First-principles data

InMgZr (P4/nmm, no. 129) | DFT-HSE06 | conventional cell volume (6 atoms) 136.7 Å³
CdZnTe2 (P3m1) | PBE+U | conventional cell volume 392.8 Å³ | number of atoms in the cell 12 | volume per atom 32.74 Å³
Ca$_{2}$O$_{5}$Y$_{2}$ (Cmce, no. 64) | DFT-HSE06 | conventional cell volume (36 atoms) 465.1 Å³
NbRuNiCu (Pmmm) | DFT (LDA) | conventional cell volume 50.69 Å³ | number of formula units Z 1
BIrMg (P6$_{2}$22, no. 180) | DFT-PBEsol | conventional cell volume (18 atoms) 225.4 Å³ | volume per atom 12.52 Å³
C$_{2}$GeSn$_{2}$ (R3m, no. 160) | PET-OMAD-S (machine-learned potential) | conventional cell volume (hexagonal axes) 510.5 Å³ | number of formula units Z 6
CuHfZr (Fmmm, no. 69) | DFT-r2SCAN | conventional cell volume 449.3 Å³ | number of atoms in the cell 24 | volume per atom 18.72 Å³
Ga2PSb (P3m1) | DFT-PBE | conventional cell volume 101.9 Å³ | number of atoms in the cell 4
As$_{5}$Ga$_{2}$Sb$_{3}$ (R3m, no. 160) | DFT (LDA) | conventional cell volume (hexagonal axes) 847.4 Å³ | number of formula units Z 3
Ir$_{4}$Ta$_{3}$Ti (P4/mmm, no. 123) | DFT-PBEsol | conventional cell volume (8 atoms) 122.9 Å³
Bi$_{2}$PrRb$_{3}$Se$_{6}$ (C2/m, no. 12) | r2SCAN+rVV10 | conventional cell volume 768.5 Å³ | number of formula units Z 2
C$_{4}$Ti$_{3}$V (I4/mmm, no. 139) | PET-MAD-S 1.6 (machine-learned potential) | conventional cell volume (16 atoms) 159.0 Å³